Calculated properties

Crystal; Symmetry; Method; Result
Si5O(PO4)6; R-3; r2SCAN+rVV10; total magnetic moment per formula unit 0.00 μB
Ba2YbInSe5; Cmc2_1; r2SCAN+rVV10; net moment per formula unit 0.00 μB
HgCdO2; C2/m; r2SCANh; magnetic moment 0.00 μB per formula unit
MgTa2N3; P6_3/mcm; r2SCAN meta-GGA; magnetic moment 0.00 μB per formula unit